DFT results

SnO₂(100) [P4₂/mnm]/Bi₂MgO₆(100) [P4₂/mnm] interface | r2SCAN+rVV10 | interfacial work of separation 2.96 J/m^2 | minimum interfacial distance 2.03 Å | interface dipole barrier 0.360 eV
P4/mmm CoPt(100) on C2/m Y2Si2O7(110) | r2SCAN+rVV10 (remark: this method failed a lab check: work of separation) | interfacial work of separation 1.19 J/m^2
Cu₂ZnSnS₄(001) [I4̄]/La₃TaO₇(100) [Cmcm] interface | r2SCAN+rVV10 | interfacial work of separation 1.75 J/m^2 | minimum interfacial distance 2.02 Å | interface dipole barrier 2.97 eV
Rh₂P(110) [Fm3̄m]/ScRh₃(110) [Pm3̄m] interface | r2SCAN+rVV10 | interfacial work of separation 4.18 J/m^2 | minimum interfacial distance 2.29 Å | work function of Rh₂P minus that of ScRh₃ 0.43 eV
PbTe(100) [Fm3̄m]/LuN(100) [Fm3̄m] interface | r2SCAN+rVV10 | interfacial work of separation 0.660 J/m^2 | minimum interfacial distance 3.19 Å | interface dipole barrier 0.571 eV
InGa₃N₄(010) [Cm] [wurtzite (11-20)]/SrCN₂(011̄2) [R3̄m] interface | r2SCAN+rVV10 | interfacial work of separation 0.97 J/m^2 | minimum interfacial distance 2.09 Å | interface dipole barrier 1.87 eV
BaTe(100) [Fm3̄m]/BaSe₃(001) [P4̄2₁m] interface | r2SCAN+rVV10 | interfacial work of separation 0.324 J/m^2 | minimum interfacial distance 3.27 Å | interface dipole barrier -0.334 eV
ZrTe₃(101̄) [P2₁/m]/Cu₃TaS₄(110) [P4̄3m] interface | r2SCAN+rVV10 (remark: this method failed a lab check: work of separation) | interfacial work of separation 0.61 J/m^2
bilayer Ta2CS2 | r2SCAN+rVV10 (remark: this method failed a lab check: work of separation) | work of adhesion 0.389 J/m^2
P4/nmm BiOCl(001) on F-43m GaP(100) | r2SCAN+rVV10 | interfacial work of separation 0.443 J/m^2 | minimum interfacial distance 2.88 Å | interface dipole barrier -0.231 eV
Zn(0001)/SiO₂(100) (rutile type) interface | r2SCAN+rVV10 (remark: this method failed a lab check: a work of adhesion's change between two substrates) | interfacial work of separation 0.30 J/m^2 | work of adhesion (capped at twice the metal surface energy) 0.30 J/m^2 | wetting angle 119 °
RuAs₂(101) [Pnnm]/KCl(100) [Fm3̄m] interface | r2SCAN+rVV10 | interfacial work of separation 0.309 J/m^2 | minimum interfacial distance 3.19 Å | interface dipole barrier 0.979 eV
MgSe₂(100) [Pa3̄]/BiOBr(001) [P4/nmm] interface | r2SCAN+rVV10 | interfacial work of separation 0.20 J/m^2 | minimum interfacial distance 3.37 Å | interface dipole barrier 0.11 eV
P-4m2 Si3Ge(112) [diamond structure (110)] on F-43m YPtSb(110), fit 2 | r2SCAN+rVV10 | interfacial work of separation 1.89 J/m^2 | minimum interfacial distance 2.40 Å | interface dipole barrier 1.28 eV
Fm-3m NdSb(100) on P4/nmm CaHBr(001) | r2SCAN+rVV10 (remark: this method failed a lab check: work of separation) | interfacial work of separation 0.242 J/m^2
Al(100) [Fm3̄m]/LiOH(001) [P4/nmm] interface | r2SCAN+rVV10 (remark: this method failed a lab check: work of separation) | interfacial work of separation 0.238 J/m^2